Calculated properties

Task: estimate the HSE result for Co2MnFe3(PO4)6 (R3).
Answer: theoretical VBM–CBM gap 1.64 eV

Q: What does HSE give for YBiFe$_{2}$O$_{6}$ (R3)?
A: The theoretical VBM–CBM gap is 3.10 eV.

Task: estimate the r²SCAN result for SrNi2Rh (Pmmn).
Answer: theoretical VBM–CBM gap 0.00 eV

Task: estimate the LAK result for the ZnAlAsSe (11-20) surface (R3m) (8.0 Å film).
Answer: theoretical VBM–CBM gap 2.46 eV